Computed values

## AlInAg₂Pd₂Zr₂ (#115)
DFT-r2SCAN results
unscreened plasma frequency: 3.71 eV
rms band velocity at the Fermi level: 5.11 ×10⁵ m/s
figure of merit ρ0λ: 19.0 ×10⁻¹⁶ Ω m²
smallest principal plasma frequency: 3.51 eV
maximum Drude plasma frequency: 3.81 eV
ρλ along the most favorable axis: 18.1 ×10⁻¹⁶ Ω m²

## ordered SrMg₀.₈Zn₀.₂ (#123)
DFT-r2SCAN results
unscreened plasma frequency: 4.16 eV
rms band velocity at the Fermi level: 5.35 ×10⁵ m/s
figure of merit ρ0λ: 16.8 ×10⁻¹⁶ Ω m²
smallest principal plasma frequency: 4.15 eV
maximum Drude plasma frequency: 4.18 eV
ρλ along the most favorable axis: 16.7 ×10⁻¹⁶ Ω m²

## PtPdTi₂ (#65)
DFT-r2SCAN results
unscreened plasma frequency: 4.77 eV
rms band velocity at the Fermi level: 4.37 ×10⁵ m/s
figure of merit ρ0λ: 9.91 ×10⁻¹⁶ Ω m²
smallest principal plasma frequency: 4.43 eV
maximum Drude plasma frequency: 5.33 eV
ρλ along the most favorable axis: 8.34 ×10⁻¹⁶ Ω m²

## ordered Hf₀.₁₂₅Zr₀.₇₅Ti₀.₁₂₅ (#38)
DFT-r2SCAN results
unscreened plasma frequency: 3.66 eV
rms band velocity at the Fermi level: 3.97 ×10⁵ m/s
figure of merit ρ0λ: 15.6 ×10⁻¹⁶ Ω m²
smallest principal plasma frequency: 3.64 eV
maximum Drude plasma frequency: 3.69 eV
ρλ along the most favorable axis: 13.7 ×10⁻¹⁶ Ω m²

## Au₄BaSi₂ (#65)
DFT-r2SCAN results
unscreened plasma frequency: 5.21 eV
rms band velocity at the Fermi level: 7.34 ×10⁵ m/s
figure of merit ρ0λ: 14.6 ×10⁻¹⁶ Ω m²
smallest principal plasma frequency: 5.03 eV
maximum Drude plasma frequency: 5.33 eV
ρλ along the most favorable axis: 14.1 ×10⁻¹⁶ Ω m²

## IrPt4Cu3 (I4/mmm)
DFT-r2SCAN results
unscreened plasma frequency: 4.63 eV
rms band velocity at the Fermi level: 4.78 ×10⁵ m/s
figure of merit ρ0λ: 12.3 ×10⁻¹⁶ Ω m²
smallest principal plasma frequency: 3.35 eV
maximum Drude plasma frequency: 5.15 eV
ρλ along the most favorable axis: 10.2 ×10⁻¹⁶ Ω m²

## Ga₃NiMg₄ (#25)
DFT-r2SCAN results
unscreened plasma frequency: 5.49 eV
rms band velocity at the Fermi level: 8.11 ×10⁵ m/s
figure of merit ρ0λ: 14.6 ×10⁻¹⁶ Ω m²
smallest principal plasma frequency: 3.27 eV
maximum Drude plasma frequency: 6.84 eV
ρλ along the most favorable axis: 10.8 ×10⁻¹⁶ Ω m²

## Pd₂ScSi (#62)
DFT-r2SCAN results
unscreened plasma frequency: 2.58 eV
rms band velocity at the Fermi level: 3.24 ×10⁵ m/s
figure of merit ρ0λ: 25.6 ×10⁻¹⁶ Ω m²
smallest principal plasma frequency: 2.15 eV
maximum Drude plasma frequency: 3.16 eV
ρλ along the most favorable axis: 17.6 ×10⁻¹⁶ Ω m²

## InZnIr₂Co₂Zr₂ (#115)
DFT-r2SCAN results
unscreened plasma frequency: 3.75 eV
rms band velocity at the Fermi level: 5.62 ×10⁵ m/s
figure of merit ρ0λ: 20.4 ×10⁻¹⁶ Ω m²
smallest principal plasma frequency: 3.48 eV
maximum Drude plasma frequency: 3.87 eV
ρλ along the most favorable axis: 20.0 ×10⁻¹⁶ Ω m²

## Pd₆Ce₆P₁₇ (#217)
DFT-r2SCAN results
unscreened plasma frequency: 1.46 eV
rms band velocity at the Fermi level: 2.48 ×10⁵ m/s
figure of merit ρ0λ: 59.9 ×10⁻¹⁶ Ω m²
spin polarization P of the electric current: -3 %

## Al₂PdIr₂CrTi₂ (#115)
DFT-r2SCAN results
unscreened plasma frequency: 3.24 eV
rms band velocity at the Fermi level: 3.59 ×10⁵ m/s
figure of merit ρ0λ: 18.5 ×10⁻¹⁶ Ω m²
smallest principal plasma frequency: 3.17 eV
maximum Drude plasma frequency: 3.38 eV
ρλ along the most favorable axis: 18.4 ×10⁻¹⁶ Ω m²

## Zn₉Pd₆Ca₂ (#191)
DFT-r2SCAN results
unscreened plasma frequency: 4.86 eV
rms band velocity at the Fermi level: 7.31 ×10⁵ m/s
figure of merit ρ0λ: 16.5 ×10⁻¹⁶ Ω m²
smallest principal plasma frequency: 3.65 eV
maximum Drude plasma frequency: 6.65 eV
ρλ along the most favorable axis: 10.3 ×10⁻¹⁶ Ω m²

## Zr2AuP (R-3m)
DFT-r2SCAN results
unscreened plasma frequency: 2.94 eV
rms band velocity at the Fermi level: 4.06 ×10⁵ m/s
figure of merit ρ0λ: 24.3 ×10⁻¹⁶ Ω m²
smallest principal plasma frequency: 2.82 eV
maximum Drude plasma frequency: 2.99 eV
ρλ along the most favorable axis: 24.2 ×10⁻¹⁶ Ω m²

## Mn₂WHf (#123)
DFT-r2SCAN results
unscreened plasma frequency: 4.31 eV
rms band velocity at the Fermi level: 6.52 ×10⁵ m/s
figure of merit ρ0λ: 17.8 ×10⁻¹⁶ Ω m²
smallest principal plasma frequency: 4.30 eV
maximum Drude plasma frequency: 4.31 eV
ρλ along the most favorable axis: 17.4 ×10⁻¹⁶ Ω m²

## AgPt₄Ca₂Sb₃ (#115)
DFT-r2SCAN results
unscreened plasma frequency: 4.37 eV
rms band velocity at the Fermi level: 6.45 ×10⁵ m/s
figure of merit ρ0λ: 17.2 ×10⁻¹⁶ Ω m²
smallest principal plasma frequency: 3.65 eV
maximum Drude plasma frequency: 4.70 eV
ρλ along the most favorable axis: 14.7 ×10⁻¹⁶ Ω m²

## Pt₄RhMg₅ (#123)
DFT-r2SCAN results
unscreened plasma frequency: 4.70 eV
rms band velocity at the Fermi level: 6.58 ×10⁵ m/s
figure of merit ρ0λ: 17.0 ×10⁻¹⁶ Ω m²
smallest principal plasma frequency: 4.62 eV
maximum Drude plasma frequency: 4.87 eV
ρλ along the most favorable axis: 15.3 ×10⁻¹⁶ Ω m²

## Sc₃As₂Te (#139)
DFT-r2SCAN results
unscreened plasma frequency: 3.84 eV
rms band velocity at the Fermi level: 6.33 ×10⁵ m/s
figure of merit ρ0λ: 21.5 ×10⁻¹⁶ Ω m²
smallest principal plasma frequency: 3.72 eV
maximum Drude plasma frequency: 3.90 eV
ρλ along the most favorable axis: 20.6 ×10⁻¹⁶ Ω m²

## Ga₅HfSc₄ (#123)
DFT-r2SCAN results
unscreened plasma frequency: 4.33 eV
rms band velocity at the Fermi level: 4.71 ×10⁵ m/s
figure of merit ρ0λ: 14.6 ×10⁻¹⁶ Ω m²
smallest principal plasma frequency: 3.32 eV
maximum Drude plasma frequency: 4.75 eV
ρλ along the most favorable axis: 12.0 ×10⁻¹⁶ Ω m²

## Co₅Fe₁₂Ce₂ (#166)
DFT-r2SCAN results
unscreened plasma frequency: 3.06 eV
rms band velocity at the Fermi level: 2.23 ×10⁵ m/s
figure of merit ρ0λ: 18.2 ×10⁻¹⁶ Ω m²
smallest principal plasma frequency: 3.04 eV
maximum Drude plasma frequency: 3.07 eV
ρλ along the most favorable axis: 18.1 ×10⁻¹⁶ Ω m²

## Pt₂LaP₂ (#139)
DFT-r2SCAN results
unscreened plasma frequency: 3.02 eV
rms band velocity at the Fermi level: 6.22 ×10⁵ m/s
figure of merit ρ0λ: 35.0 ×10⁻¹⁶ Ω m²
smallest principal plasma frequency: 2.20 eV
maximum Drude plasma frequency: 3.36 eV
ρλ along the most favorable axis: 29.2 ×10⁻¹⁶ Ω m²

## AlZn₃Ag₁₂ (#123)
DFT-r2SCAN results
unscreened plasma frequency: 7.52 eV
rms band velocity at the Fermi level: 11.5 ×10⁵ m/s
figure of merit ρ0λ: 10.4 ×10⁻¹⁶ Ω m²
smallest principal plasma frequency: 7.31 eV
maximum Drude plasma frequency: 7.62 eV
ρλ along the most favorable axis: 10.0 ×10⁻¹⁶ Ω m²

## ZnNiMn₂ (#99)
DFT-r2SCAN results
unscreened plasma frequency: 3.65 eV
rms band velocity at the Fermi level: 3.66 ×10⁵ m/s
figure of merit ρ0λ: 14.6 ×10⁻¹⁶ Ω m²
smallest principal plasma frequency: 0.84 eV
maximum Drude plasma frequency: 4.43 eV
ρλ along the most favorable axis: 9.97 ×10⁻¹⁶ Ω m²

## Zn₇Cu₂ (#162)
DFT-r2SCAN results
unscreened plasma frequency: 8.56 eV
rms band velocity at the Fermi level: 12.1 ×10⁵ m/s
figure of merit ρ0λ: 9.04 ×10⁻¹⁶ Ω m²
smallest principal plasma frequency: 8.55 eV
maximum Drude plasma frequency: 8.57 eV
ρλ along the most favorable axis: 8.89 ×10⁻¹⁶ Ω m²

## BiPtMg₄ (#15)
DFT-r2SCAN results
unscreened plasma frequency: 3.44 eV
rms band velocity at the Fermi level: 5.59 ×10⁵ m/s
figure of merit ρ0λ: 25.2 ×10⁻¹⁶ Ω m²
smallest principal plasma frequency: 2.97 eV
maximum Drude plasma frequency: 4.12 eV
ρλ along the most favorable axis: 20.0 ×10⁻¹⁶ Ω m²

## AlRu₅Sc₂B₂ (#127)
DFT-r2SCAN results
unscreened plasma frequency: 3.72 eV
rms band velocity at the Fermi level: 2.91 ×10⁵ m/s
figure of merit ρ0λ: 12.3 ×10⁻¹⁶ Ω m²
smallest principal plasma frequency: 2.35 eV
maximum Drude plasma frequency: 5.52 eV
ρλ along the most favorable axis: 6.58 ×10⁻¹⁶ Ω m²

## Co2Ni6Ir (C2/m)
DFT-r2SCAN results
unscreened plasma frequency: 4.95 eV
rms band velocity at the Fermi level: 3.46 ×10⁵ m/s
figure of merit ρ0λ: 9.46 ×10⁻¹⁶ Ω m²
smallest principal plasma frequency: 4.77 eV
maximum Drude plasma frequency: 5.17 eV
ρλ along the most favorable axis: 8.42 ×10⁻¹⁶ Ω m²

## Bi₂FeLa₆ (#225)
r2SCAN+rVV10 results
unscreened plasma frequency: 2.88 eV
rms band velocity at the Fermi level: 4.10 ×10⁵ m/s
figure of merit ρ0λ: 25.7 ×10⁻¹⁶ Ω m²

## cubic Al₃Pu
DFT-r2SCAN results
unscreened plasma frequency: 1.95 eV
rms band velocity at the Fermi level: 1.88 ×10⁵ m/s
figure of merit ρ0λ: 29.3 ×10⁻¹⁶ Ω m²

## Y₆As₃P₂Se (#12)
DFT-r2SCAN results
unscreened plasma frequency: 3.29 eV
rms band velocity at the Fermi level: 7.80 ×10⁵ m/s
figure of merit ρ0λ: 36.6 ×10⁻¹⁶ Ω m²
smallest principal plasma frequency: 2.86 eV
maximum Drude plasma frequency: 3.58 eV
ρλ along the most favorable axis: 32.0 ×10⁻¹⁶ Ω m²

## Fe2NbTe3 (P21/m)
r2SCAN+rVV10 results
unscreened plasma frequency: 1.59 eV
rms band velocity at the Fermi level: 3.34 ×10⁵ m/s
figure of merit ρ0λ: 71.3 ×10⁻¹⁶ Ω m²
smallest principal plasma frequency: 0.61 eV
maximum Drude plasma frequency: 2.49 eV
ρλ along the most favorable axis: 31.2 ×10⁻¹⁶ Ω m²

## Ni₁₅HfSi₄ (#123)
DFT-r2SCAN results
unscreened plasma frequency: 1.77 eV
rms band velocity at the Fermi level: 1.58 ×10⁵ m/s
figure of merit ρ0λ: 29.2 ×10⁻¹⁶ Ω m²
smallest principal plasma frequency: 1.33 eV
maximum Drude plasma frequency: 1.96 eV
ρλ along the most favorable axis: 25.0 ×10⁻¹⁶ Ω m²

## ScGe₃ (#63)
DFT-r2SCAN results
unscreened plasma frequency: 5.31 eV
rms band velocity at the Fermi level: 7.96 ×10⁵ m/s
figure of merit ρ0λ: 14.9 ×10⁻¹⁶ Ω m²
smallest principal plasma frequency: 3.44 eV
maximum Drude plasma frequency: 6.16 eV
ρλ along the most favorable axis: 11.6 ×10⁻¹⁶ Ω m²